TaPt2S3Se3 (P3m1), neutral Ta vacancy, 36-atom cell by r2SCAN+D3(BJ) => DOS within ~0.4 eV of E_F 0.244 states/eV per atom
La2(CN2)NCl (Cmmm) by r²SCAN => c-axis hole effective mass 0.73 m_0, m_h* (∥ b) 2.6 m_0, hole effective mass along the a axis 4.0 m_0
Y₂InTe₄ (Fd-3m) by r2SCAN+rVV10 => shear modulus G 10.1 GPa, modulus of elasticity in tension 27.8 GPa, ν 0.38, density 5.28 g/cm^3, bulk modulus B 38.1 GPa, universal anisotropy index A^U 0.31
KLaSiS₄ (P2₁/m) by r2SCAN and r2SCAN+rVV10 (remark: has imaginary modes) => high-frequency relative permittivity 4.42, refractive index 2.10, optical anisotropy Δn 0.251, reflectance in the transparent region below the gap 0.126, electronic polarisability 22.5 Å³ per formula unit, highest LO frequency of the IR-active modes 596 cm^-1
K₂AuPO₄ (P2₁/m) by r²SCAN => vibrational free energy F_vib at T = 50 K 67 meV atom⁻¹, vibrational free energy F_vib at T = 100 K 63 meV atom⁻¹, vibrational free energy F_vib at T = 200 K 48 meV atom⁻¹, vibrational free energy F_vib at T = 298 K 24 meV atom⁻¹, vibrational free energy F_vib at T = 600 K -83 meV atom⁻¹, vibrational free energy F_vib at T = 1000 K -280 meV atom⁻¹
Cr₄Al (R-3m) by r²SCAN => maximum on-site magnetic moment 2.48 μB, saturation magnetization 0.00 T, magnetic energy difference ΔE = E_other − E_FM (lowest-energy other order) -300 meV per magnetic atom
LiN₃ (C2/m) by GGA-PBEsol => E_f -0.2 eV per atom [lab value: formation enthalpy 11 kJ/mol]
R-3m Bi(0001) on I-42d CuAlS2(110) by r2SCAN+rVV10 with HSE06 band edges (remark: this method failed a lab check: a barrier's change between two metals on one substrate) => electron Schottky barrier 1.53 eV, hole Schottky barrier 1.60 eV
YMnGaO₅ (Pbam), 300 K by r2SCAN+U => κ_lat 11 W/m-K, isotopically pure κ_ph 11 W/m-K, lattice thermal conductivity including grain-boundary scattering (100 nm grains) 6.4 W/m-K, lattice component of thermal diffusivity 4.0 mm²/s, ρc_v 2.79 MJ/(m³ K), C_v-weighted anharmonic phonon linewidth as % of frequency 1.4
hcp Cu by SCAN => DOS within ~0.2 eV of E_F 0.309 states/eV per atom, avg. Fermi velocity v_F 10.41 10⁵ m/s
Nb₃CoBi (P2₁/m) by HSE => DOS within ~0.2 eV of E_F 0.455 states/eV per atom
La3CuO2S3 (Pnma) by r²SCAN => ratio of bulk to shear moduli (K/G) 1.99, longitudinal wave speed c_L 5.09 km/s, shear-wave speed c_s 2.79 km/s, mean sound velocity v_m 3.11 km/s, T_D 345 K, κ_min 0.82 W/m-K
Mo₂C(101)/BaSiF₆(11-20) by r2SCAN+rVV10 => smallest cross-interface atomic separation 2.30 Å, interfacial dipole 0.581 eV
tin indium zinc oxide glass (In/(Sn+In+Zn) = 0.16, Zn/(Sn+In+Zn) = 0.09) by r2SCAN+rVV10 (remark: a learned potential made the glass) => ion-clamped dielectric constant 4.35, ε(0) 14.0
hafnium-silicon-oxygen glass (16.7 at.% Hf, 16.7 at.% Si and 66.7 at.% O), Mo on the Hf site, site average by r²SCAN (remark: the same calculation in HSE06 failed its lab check; a learned potential made the glass) => trap level E_t − E_v (2+/+) 1.38 eV, trap level E_t − E_v (+/0) 2.20 eV, trap level E_t − E_v (0/-) 3.04 eV
Hg2NbF6 (P-31m), (10-10) surface, 8.7 Å film by GGA-PBEsol => DOS within ~0.2 eV of E_F 0.181 states/eV per atom
In₃N₂P (I-4m2) by r²SCAN (remark: without LO-TO splitting) => maximum zone-center phonon frequency (no LO-TO splitting) 503 cm^-1
Y₂Ni₂Pd (Immm) by r²SCAN => interband ε_2 at 3 eV 13, interband ε_2 at 5 eV 6.0
Ga₄GeSb₂Te (I-42m), vacancy on the Ga sublattice by DD-RSH-CAM => trap level E_t − E_v (2-/3-) 0.66 eV, trap depth E_c − E_t (2-/3-) 0.26 eV
Hf₃GaC₂ (P6₃/mmc) by PET-MAD-S 1.6 (machine-learned potential) => G_H 123.3 GPa, aggregate Young's modulus Y (VRH) 294.9 GPa, elastic constant C11 328.1 GPa, elastic constant C12 85.59 GPa, elastic constant C13 78.15 GPa, elastic constant C33 314.8 GPa
La2PtSi2 (C2/m) by r²SCAN => La 5d partial density of states at the Fermi level per eV per La atom 0.65, La 4f partial density of states at the Fermi level per eV per La atom 0.060, Pt 5d partial density of states at the Fermi level per eV per Pt atom 0.16, Si 3p partial density of states at the Fermi level per eV per Si atom 0.19
Na(110)/Gd₂O₃(110) by r2SCAN+rVV10 (remark: this method failed a lab check: work of separation) => work per unit area to separate the interface into two free surfaces 0.71 J/m²
CuTaSe₃ (Pnma) by HSE => theoretical bandgap 0.8 eV
(103) EuAu₂Si₂ surface (I4/mmm), outermost layer Au, subsurface Si by r²SCAN => mean in-plane tensile surface stress 0.3 N/m